Computed values

Fe6Pd5Pt (Immm, #71) was studied in r2SCAN meta-GGA, where its mean Bader effective charge QB of Fe equals 0.61 e, its mean Bader effective charge QB of Pd equals -0.55 e and its mean Bader effective charge QB of Pt equals -0.95 e.

Ag2AuBi (Cmcm, #63) was studied in r2SCAN meta-GGA, where its partial DOS of Ag 4d states at EF per eV and Ag atom equals 0.038, its partial DOS of Au 5d states at EF per eV and Au atom equals 0.062, its partial DOS of Bi 6s states at EF per eV and Bi atom equals 0.027 and its partial DOS of Bi 6p states at EF per eV and Bi atom equals 0.50.

Within LDA+U, B1 zinc(II) oxide (-0.75% uniaxial strain along [001]) is found to have an energy relative to the unstrained structure of 0.319 meV/atom and an axial stress under uniaxial loading (tensile positive) of -1.418 GPa.

SrCa3Pu2N6 (C2/m, #12) was studied in r2SCAN meta-GGA, where its E above hull equals 26 meV/atom, its atomization energy per atom equals 4.87 eV/atom and its volumetric mass density equals 6.98 g/cc.

Within r2SCAN+U, Cu3ZnFe4O12 (Im-3) is found to have a first-neighbor distance r(Cu–O) of 1.84 Å, a first-neighbor distance r(Fe–O) of 1.97 Å and a first-neighbor distance r(Zn–O) of 2.59 Å.

dibarium germanate (I4/mmm, #139) (-1% uniaxial strain along [001]) was studied in HISS, where its wavenumber of the lowest-lying optical phonon at the Brillouin zone centre (negative if imaginary) equals 108.8 1/cm.

Within r2SCAN meta-GGA, AgIrO4 (P-1, #2) is found to have an electric field gradient Vzz at Ag of -3.99 ×10²¹ V/m².

The (11-20) surface of NaTl2CrCl6 (P-3m1, #164) (13.8 Å film) was studied in PET-OMat-S (machine-learned potential), where its surface energy per unit area equals 0.1 J/m2.

Within r2SCAN+rVV10, C8H8HoNO9 (P-1) is found to have an average volume of nitrogen atoms by Bader partitioning of 14.1 Å3, an average volume of hydrogen atoms by Bader partitioning of 3.4 Å3, an average volume of holmium atoms by Bader partitioning of 12.4 Å3, an average volume of carbon atoms by Bader partitioning of 8.1 Å3 and an average volume of oxygen atoms by Bader partitioning of 15.6 Å3.

Within LAK, ScTiAuGa (P4mm, #99) is found to have a mean atomic volume of 18 A^3/atom.

C15 EuIr2 was studied in DFT (PBEsol), where its electron-phonon mass enhancement parameter λ of minority-spin carriers equals 0.56 and its λtr (minority spin) equals 0.59.

Within r2SCAN+rVV10 with HSE06 band edges, O_Br in CuHgSeBr (Pmma, #51) (site 2e at 0.25 0 0.49) (remark: further charges may be stable) is found to have a number of unpaired spins in charge state 0 of 1 and a number of unpaired spins in charge state -1 of 0.00.

Fe3Cu (Cmmm, #65) was studied in r2SCAN meta-GGA, where its on-site magnetic moment m_Cu equals 0.08 μB.

Within r2SCAN meta-GGA, Ba3RhO5 (P4/mbm, #127) is found to have a mean atomic volume of 18 A^3/atom.

Within HSE06 hybrid DFT, Ag on Bi's site in AgBiF4 (P4/mmm) (remark: further charges may be stable) is found to have a trap level Et − Ev (-1/-2) of 0.94 eV and a trap depth Ec − Et (-1/-2) of 2.87 eV.

Within r2SCAN meta-GGA, NbW2 (P-3m1, #164) is found to have a bulk resistivity times mean free path along the axis where the product is largest of 8.57 ×10⁻¹⁶ Ω m².